First-principles data

1. CrFe2Ni5 [#139]: r²SCAN hull distance 74 meV atom⁻¹, atomisation energy per atom 4.55 eV/atom, electronic DOS g(E_F) 0.67 per eV per atom, band-structure Sommerfeld coefficient γ_band 12.72 mJ/(mol K²), ρ 8.50 g/cc
2. AlGaZn [#107]: r²SCAN hull distance 81 meV atom⁻¹, atomisation energy per atom 2.55 eV/atom, electronic DOS g(E_F) 0.33 per eV per atom, band-structure Sommerfeld coefficient γ_band 2.34 mJ/(mol K²), ρ 5.65 g/cc
3. Co2Fe8Ga [#12]: r²SCAN hull distance 45 meV atom⁻¹, atomisation energy per atom 4.60 eV/atom, electronic DOS g(E_F) 0.45 per eV per atom, band-structure Sommerfeld coefficient γ_band 11.7 mJ/(mol K²), ρ 8.13 g/cc
4. Cr2EuO14P4 [#2]: r2SCAN+U hull distance 0.0 meV atom⁻¹, electronic DOS g(E_F) 0.23 per eV per atom, band-structure Sommerfeld coefficient γ_band 11.1 mJ/(mol K²), ρ 4.01 g/cc
5. AlGaRh [#107]: r²SCAN hull distance 87 meV atom⁻¹, atomisation energy per atom 4.65 eV/atom, electronic DOS g(E_F) 0.28 per eV per atom, band-structure Sommerfeld coefficient γ_band 1.98 mJ/(mol K²), ρ 7.90 g/cc
6. Ba6Ca3Mg [P21/m]: r²SCAN hull distance 12 meV atom⁻¹, atomisation energy per atom 2.03 eV/atom, electronic DOS g(E_F) 0.67 per eV per atom, band-structure Sommerfeld coefficient γ_band 15.7 mJ/(mol K²), ρ 2.98 g/cc
7. Ca3Cu2 [#127]: r²SCAN hull distance 41 meV atom⁻¹, atomisation energy per atom 2.86 eV/atom, electronic DOS g(E_F) 0.82 per eV per atom, band-structure Sommerfeld coefficient γ_band 9.70 mJ/(mol K²), ρ 3.14 g/cc
8. GeTeY2 [#160]: r2SCAN+rVV10 hull distance 81 meV atom⁻¹, atomisation energy per atom 5.16 eV/atom, electronic DOS g(E_F) 0.07 per eV per atom, band-structure Sommerfeld coefficient γ_band 0.64 mJ/(mol K²), ρ 5.66 g/cc, heat of formation with spin-orbit effects included -1.345 eV/atom
9. SmRuGe [P4/nmm]: r²SCAN hull distance 33 meV atom⁻¹, electronic DOS g(E_F) 0.70 per eV per atom, band-structure Sommerfeld coefficient γ_band 4.95 mJ/(mol K²), ρ 8.71 g/cc
10. Fe2HfP2 [#139]: r²SCAN hull distance 64 meV atom⁻¹, atomisation energy per atom 5.22 eV/atom, electronic DOS g(E_F) 0.39 per eV per atom, band-structure Sommerfeld coefficient γ_band 4.60 mJ/(mol K²), ρ 9.43 g/cc, heat of formation with spin-orbit effects included -0.720 eV/atom
11. Tm9Fe10Ge10 [Immm]: r²SCAN hull distance 38 meV atom⁻¹, electronic DOS g(E_F) 0.48 per eV per atom, band-structure Sommerfeld coefficient γ_band 32.5 mJ/(mol K²), ρ 9.24 g/cc, μ_net without 4f moments 0.00 μB per formula unit
12. Al3Mg2Zn2 [#12]: r²SCAN hull distance 65 meV atom⁻¹, atomisation energy per atom 2.46 eV/atom, electronic DOS g(E_F) 0.33 per eV per atom, band-structure Sommerfeld coefficient γ_band 5.39 mJ/(mol K²), ρ 3.49 g/cc
13. Se8Ta5 [#12]: r²SCAN hull distance 31 meV atom⁻¹, atomisation energy per atom 5.47 eV/atom, electronic DOS g(E_F) 0.22 per eV per atom, band-structure Sommerfeld coefficient γ_band 6.8 mJ/(mol K²), ρ 9.22 g/cc, heat of formation with spin-orbit effects included -0.856 eV/atom
14. PS3Se2Y6 [#12]: r²SCAN hull distance 11 meV atom⁻¹, atomisation energy per atom 5.66 eV/atom, electronic DOS g(E_F) 0.37 per eV per atom, band-structure Sommerfeld coefficient γ_band 10.6 mJ/(mol K²), ρ 5.07 g/cc
15. C5La4Ni2 [#25]: r²SCAN hull distance 51 meV atom⁻¹, atomisation energy per atom 6.00 eV/atom, electronic DOS g(E_F) 0.46 per eV per atom, band-structure Sommerfeld coefficient γ_band 11.8 mJ/(mol K²), ρ 6.52 g/cc
16. GePt2SiY [#129]: r²SCAN hull distance 11 meV atom⁻¹, atomisation energy per atom 5.85 eV/atom, electronic DOS g(E_F) 0.48 per eV per atom, band-structure Sommerfeld coefficient γ_band 5.65 mJ/(mol K²), ρ 10.83 g/cc, heat of formation with spin-orbit effects included -1.034 eV/atom
17. As2AuNSr6 [#14]: r2SCAN+rVV10 hull distance 101 meV atom⁻¹, atomisation energy per atom 3.61 eV/atom, electronic DOS g(E_F) 0.13 per eV per atom, band-structure Sommerfeld coefficient γ_band 3.1 mJ/(mol K²), ρ 4.88 g/cc, heat of formation with spin-orbit effects included -0.975 eV/atom
18. Ni3Zn [#12]: r²SCAN hull distance 37 meV atom⁻¹, atomisation energy per atom 3.95 eV/atom, electronic DOS g(E_F) 0.89 per eV per atom, band-structure Sommerfeld coefficient γ_band 8.40 mJ/(mol K²), ρ 9.10 g/cc
19. LiBaHg2F8 [P-1]: r²SCAN hull distance 83 meV atom⁻¹, atomisation energy per atom 3.30 eV/atom, electronic DOS g(E_F) 0.37 per eV per atom, band-structure Sommerfeld coefficient γ_band 10.4 mJ/(mol K²), ρ 6.20 g/cc, heat of formation with spin-orbit effects included -2.331 eV/atom
20. YPtSi2 [Cmcm]: r²SCAN hull distance 0.0 meV atom⁻¹, atomisation energy per atom 5.83 eV/atom, electronic DOS g(E_F) 0.30 per eV per atom, band-structure Sommerfeld coefficient γ_band 2.80 mJ/(mol K²), ρ 7.82 g/cc, heat of formation with spin-orbit effects included -1.048 eV/atom
21. Rh2Y2Zn3 [#12]: r²SCAN hull distance 18 meV atom⁻¹, atomisation energy per atom 4.03 eV/atom, electronic DOS g(E_F) 0.46 per eV per atom, band-structure Sommerfeld coefficient γ_band 7.56 mJ/(mol K²), ρ 7.53 g/cc
22. Cu2F9HgTl3 [#164]: r²SCAN hull distance 32 meV atom⁻¹, atomisation energy per atom 3.32 eV/atom, electronic DOS g(E_F) 0.13 per eV per atom, band-structure Sommerfeld coefficient γ_band 4.7 mJ/(mol K²), ρ 8.19 g/cc, heat of formation with spin-orbit effects included -1.783 eV/atom
23. MgCoZn2 [I4/mmm]: r²SCAN hull distance 107 meV atom⁻¹, atomisation energy per atom 2.36 eV/atom, electronic DOS g(E_F) 0.25 per eV per atom, band-structure Sommerfeld coefficient γ_band 2.36 mJ/(mol K²), ρ 6.46 g/cc
24. AgScZn [#194]: r²SCAN hull distance 63 meV atom⁻¹, atomisation energy per atom 3.08 eV/atom, electronic DOS g(E_F) 0.52 per eV per atom, band-structure Sommerfeld coefficient γ_band 3.66 mJ/(mol K²), ρ 6.69 g/cc
25. Cl2Ge3La3 [#12]: r2SCAN+rVV10 hull distance 0.0 meV atom⁻¹, atomisation energy per atom 5.06 eV/atom, electronic DOS g(E_F) 0.27 per eV per atom, band-structure Sommerfeld coefficient γ_band 5.12 mJ/(mol K²), ρ 5.66 g/cc
26. Ag7BiMg2Sn2 [#65]: r²SCAN hull distance 111 meV atom⁻¹, atomisation energy per atom 2.67 eV/atom, electronic DOS g(E_F) 0.33 per eV per atom, band-structure Sommerfeld coefficient γ_band 9.5 mJ/(mol K²), ρ 8.39 g/cc, heat of formation with spin-orbit effects included 0.030 eV/atom
27. MgSc5Se6 [#12]: r²SCAN hull distance 61 meV atom⁻¹, atomisation energy per atom 4.80 eV/atom, electronic DOS g(E_F) 0.47 per eV per atom, band-structure Sommerfeld coefficient γ_band 13.4 mJ/(mol K²), ρ 4.91 g/cc
28. ScNi2Rh [P4/mmm]: r²SCAN hull distance 60 meV atom⁻¹, atomisation energy per atom 5.17 eV/atom, electronic DOS g(E_F) 0.70 per eV per atom, band-structure Sommerfeld coefficient γ_band 6.60 mJ/(mol K²), ρ 8.27 g/cc
29. AgHgY2 [#225]: r²SCAN hull distance 0.0 meV atom⁻¹, atomisation energy per atom 3.36 eV/atom, electronic DOS g(E_F) 0.75 per eV per atom, band-structure Sommerfeld coefficient γ_band 7.04 mJ/(mol K²), ρ 8.20 g/cc, heat of formation with spin-orbit effects included -0.502 eV/atom
30. AgAuNi2O4 [#187]: r2SCAN+U hull distance 6 meV atom⁻¹, electronic DOS g(E_F) 0.44 per eV per atom, band-structure Sommerfeld coefficient γ_band 8.24 mJ/(mol K²), ρ 8.75 g/cc, heat of formation with spin-orbit effects included -0.764 eV/atom
31. Ag2Cl9Cs3Pu [#164]: r2SCAN+U hull distance 9 meV atom⁻¹, electronic DOS g(E_F) 0.38 per eV per atom, band-structure Sommerfeld coefficient γ_band 13.3 mJ/(mol K²), ρ 4.24 g/cc, electronic density of states N(E_F) with SO coupling 0.40 per eV per atom
32. AuBRh3 [#166]: r²SCAN hull distance 71 meV atom⁻¹, atomisation energy per atom 5.31 eV/atom, electronic DOS g(E_F) 0.81 per eV per atom, band-structure Sommerfeld coefficient γ_band 9.50 mJ/(mol K²), ρ 12.7 g/cc, heat of formation with spin-orbit effects included -0.124 eV/atom